Ba2ErO6Pu (C2/m) | DFT-r2SCAN | NN Pu–O separation 2.14 Å | NN Er–O separation 2.22 Å | NN Ba–O separation 2.71 Å